DFT results

According to SevenNet-0 (machine-learned potential), TiRuAl$_2$ [F$\bar{4}$3m] has a heat of formation of -0.6 eV per atom.